Calculated properties

According to r2SCAN+rVV10 with HSE06 band edges, molybdenum substituting for hafnium in CdI2-type HfS2 (remark: further charges may be stable) has an emission width at 300 K (hole capture at charge -1) of 0.31 eV.
At the r2SCAN with HSE06 band edges level, F on O's site in SrLaMgTaO6 (Pc) (site 2a at 0.0 0.48 0.79) (remark: further charges may be stable) shows an emission width at 300 K (hole capture at charge 0) of 0.70 eV.